Computed values

Hf4Ir2Cu3 (P-3m1); DFT (r2SCAN); volume-normalised absorption cross-section of a small spherical particle in water over 400–700 nm: 18 μm²/μm³; volume-normalised absorption cross-section of a small spherical particle in water over 700–1350 nm: 4.7 μm²/μm³
Au4Zn2Sn3 (C2/m); DFT (r2SCAN); bare Drude plasma energy: 5.82 eV; minimum Drude plasma frequency over polarization directions: 4.69 eV; lowest plasmon energy: 12.10 eV; localised surface plasmon Q factor (−ε_1/ε_2) for 633 nm light: 0.88; percentage of solar radiation absorbed by an opaque slab: 24 %; VLT (10 nm film): 17 %